Simulation summary

We ran r2SCAN+U on V₂CrO₅ (Cc) and found that its average electron effective mass is 5.60 m_e.

We ran LDA on AsN₉ (R-3) (cell parameters taken from SbN₉) and found that its average electron effective mass is 2.52 m_e.

We ran OFR2 on Ag₂Te (Cmcm) (remark: doubtful: the gap is so narrow that the bands may be inverted) and found that its average electron effective mass is 0.21 m_e. Measurements on Ag2Te (β, Fm-3m) find an electron mass of 0.11 m_e.

When Al₂PmNdO₆ (Imm2) is calculated with r²SCAN, the average electron effective mass is 0.58 m_e.

When C₁₁H₂₁N₃ (Cc) is calculated with r2SCAN+rVV10, the average electron effective mass is 1.40 m_e.

When CuH₁₀C₁₀P₂O₂I (C2) is calculated with r2SCAN+rVV10, the average electron effective mass is 4.20 m_e.

When AuPS₄ (P-1) is calculated with r2SCAN+rVV10, the average electron effective mass is 0.87 m_e.

When OsNaKO₄ (I-4) is calculated with r²SCAN, the average electron effective mass is 3.40 m_e.

We ran r2SCAN+U on FeRuO4 (I41md) and found that its average electron effective mass is 2.40 m_e.

We ran r2SCAN+U on K₂NiWO₁₀P₂ (P4₁2₁2) and found that its average electron effective mass is 7.60 m_e.

When InCuNaCl₆ (C2) is calculated with r2SCAN+rVV10, the average electron effective mass is 16.00 m_e.

We ran r²SCAN on LiZr₂As₃O₁₂ (R-3c) and found that its average electron effective mass is 2.00 m_e.

When C₁₃H₂₀O₅ (P2₁) is calculated with r2SCAN+rVV10, the average electron effective mass is 29.00 m_e.

We ran r²SCAN on ZnCaSrAsP (Cmc2₁) and found that its average electron effective mass is 0.36 m_e.

When Bi₂S₂BrCl (Pmm2) is calculated with r2SCAN+rVV10, the average electron effective mass is 0.27 m_e.

We ran r²SCAN on RhMgLiH₆ (P-43m) and found that its average electron effective mass is 0.51 m_e.

We ran r2SCAN+rVV10 on Ag₂BaCl₈ (I422) and found that its average electron effective mass is 0.98 m_e.

When orthorhombic KCN (Pmmn) is calculated with r²SCAN, the average electron effective mass is 1.30 m_e.

When PaPb₂Cs₃O₆ (P-3m1) is calculated with r²SCAN, the average electron effective mass is 2.00 m_e.

When VNa₃S₃Se (R3m) is calculated with vdW-DF3-opt1, the average electron effective mass is 2.79 m_e.

When Na₃CrCO₇P (P2₁/m) is calculated with r2SCAN+U, the average electron effective mass is 12.00 m_e.

We ran r²SCAN on Al₃AgTl₂F₁₂ (R-3m) and found that its average electron effective mass is 1.40 m_e.

When MnC₁₀O₂N₈H₈ (P-1) is calculated with r2SCAN+rVV10, the average electron effective mass is 2.70 m_e.

We ran PBEsol on CaSiPAs (I2₁2₁2₁) (remark: doubtful) and found that its average electron effective mass is 0.48 m_e.

We ran LDA on TaSn₂ScO₆ (P4/mmm) and found that its average electron effective mass is 0.24 m_e.

We ran r2SCAN+rVV10 on Cs2CdI3Cl (Immm) and found that its average electron effective mass is 0.49 m_e.

When SnGe₃SeS₂Te (Pm) is calculated with rVV10, the average electron effective mass is 0.43 m_e.

We ran MS0 on TlRbSe (R3m) and found that its average electron effective mass is 0.67 m_e.

We ran PBEsol on HfCaO₃ (P6₃/mmc) and found that its average electron effective mass is 0.46 m_e.

When LiCsSe (P4/nmm) is calculated with PBEsol (remark: doubtful), the average electron effective mass is 0.61 m_e.

When Pt₂ZrS₄Se₂ (P3m1) is calculated with LDA (remark: doubtful: the gap is so narrow that the bands may be inverted), the average electron effective mass is 0.48 m_e.

When Al₃PAs₂ (P6₃mc) is calculated with PBEsol, the average electron effective mass is 0.37 m_e.